First-principles data

KPuF4 in P4/mmm / DFT (r2SCAN) / unit cell volume (6 atoms) 99.12 Å³
CaCuBi in F-43m / DFT-PBEsol / conventional cell volume 284.6 Å³ / number of formula units Z 4
GdIrH6 in F-43m / DFT (r2SCAN) / conventional cell volume 331.2 Å³ / number of atoms in the cell 32
In8TeSSe6 in R3m / PBE+D3(BJ) / conventional cell volume (hexagonal axes) 1428 Å³ / number of atoms in the cell 48
Y2NiBi4 in Pccm / r2SCAN+rVV10 / unit-cell volume 370.3 Å³ / number of atoms in the cell 14 / volume per atom 26.45 Å³
MnFe5Co6 in Cmmm / SevenNet-0 (machine-learned potential) (remark: doubtful: it relaxed to a cell whose proportions differ from the given one's by over 8%) / unit-cell volume (Z = 2) 262.3 Å³
TiV3C2As2 in P3m1 / DFT (r2SCAN) / unit-cell volume 96.88 Å³ / number of formula units Z 1
Mg2Zr5O12 in P1 / DFT (r2SCAN) / cell volume (19 atoms) 219.5 Å³
C4H8N2O2Se in P-1 / r2SCAN+rVV10 / unit cell volume 322.1 Å³ / number of formula units Z 2
3C-GaP / DFT-PBE / cell volume 170.4 Å³ / number of formula units Z 4
Sr2Pd3Ga in P6_3/mmc / DFT (r2SCAN) / volume of the conventional unit cell (Z = 2) 246.1 Å³
RbPSe2F2 in C2/c / r2SCAN+rVV10 / conventional cell volume (Z = 4) 611.3 Å³ / volume per atom 25.47 Å³
Ce2BiN in P4/nmm / DFT (r2SCAN) / cell volume V 210.6 Å³ / number of formula units Z 2
alpha-WSi2 / optB88-vdW / conventional cell volume (6 atoms) 84.00 Å³
ScAlB4 in P6/mmm / DFT-PBEsol / unit cell volume (Z = 1) 54.36 Å³
CsCrO2 in I-42d / DFT (r2SCAN) / unit cell volume 289.8 Å³ / number of formula units Z 4